Computed values

crystal & symmetry & functional & remark & result \\
\hline
Cd2ZnTe3 & #156 & bond-order (force field) & - & volume of the unit cell 190.5 Å³; number of formula units Z 1; volume per atom 31.76 Å³ \\
Pt2Al3 & #164 & DFT (LDA) & - & unit cell volume 77.65 Å³; number of atoms in the cell 5 \\
Mg3ZnCd2S3Se3 & #8 & PET-MAD-S 1.6 (machine-learned potential) & - & cell volume (Z = 2) 591.5 Å³; volume per atom 24.64 Å³ \\
PtVO4 & #65 & r2SCAN+U+rVV10 & - & cell volume (12 atoms) 123.4 Å³ \\
AgBiS & #1 & DFT (r2SCAN) & - & unit cell volume (6 atoms) 158.8 Å³ \\
Si3C2Ge & #156 & PET-OMAD-S (machine-learned potential) & - & cell volume V 155.9 Å³; number of formula units Z 2 \\
MgNiPt2O6 & Cmmm & r2SCAN+U & - & unit cell volume (Z = 2) 211.6 Å³ \\
Mg2Mn12As7 & #6 & DFT (r2SCAN) & - & unit cell volume 336.8 Å³; number of atoms in the cell 21 \\
Rh3Co2Ru7 & #189 & DFT (PBEsol) & - & conventional cell volume 154.4 Å³; number of formula units Z 1 \\
Se & #55 & DFT (PBEsol) & - & conventional cell volume (4 atoms) 88.86 Å³; volume per atom 22.22 Å³ \\
As4O5Cl2 & #14 & r2SCAN+rVV10 & - & volume of the conventional unit cell 428.8 Å³; number of formula units Z 2 \\
beta-Li3PO4 & - & DFT (PBEsol) & - & unit cell volume (Z = 2) 154.3 Å³ \\
Sr2BN2I & #11 & DFT (r2SCAN) & - & unit cell volume 578.9 Å³; number of formula units Z 4 \\
RbTaSCl4 & C2 & r2SCAN+D3(BJ) & - & unit-cell volume (14 atoms) 384.2 Å³ \\
Y2Se3 & #166 & DFT (LDA) & - & unit cell volume (hexagonal axes, 15 atoms) 399.1 Å³; volume per atom 26.61 Å³ \\
Zr3TiNi4Ge4 & #215 & DFT (r2SCAN) & - & cell volume V 195.4 Å³; number of formula units Z 1 \\
Tl3CuNb2Se12 & #14 & revPBE+D3 & D3 may have made this false & unit cell volume (72 atoms) 1889 Å³ \\
Sc2ZrTaN4 & #10 & SevenNet-0 (machine-learned potential) & - & unit cell volume 91.07 Å³; number of atoms in the cell 8 \\
Sc5Ga3 & P63/mcm & RPBE & - & volume of the conventional unit cell (Z = 2) 349.8 Å³; volume per atom 21.86 Å³ \\
Hf2Ti2CN3 & #47 & DFT (LDA) & - & unit cell volume 83.30 Å³; number of atoms in the cell 8 \\
ordered Hf1.5Ti0.5Te & #99 & r2SCAN+D4 & - & volume of the unit cell (6 atoms) 144.3 Å³ \\
LaLu3O6 & #31 & DFT (PBEsol) & - & cell volume 254.3 Å³; number of atoms in the cell 20 \\
BaSiSe3 & #12 & HSEsol & - & conventional cell volume 557.4 Å³; number of formula units Z 4 \\
Rh3Se8 & #148 & DFT (PBEsol) & - & unit cell volume (hexagonal axes, Z = 3) 628.6 Å³; volume per atom 19.05 Å³ \\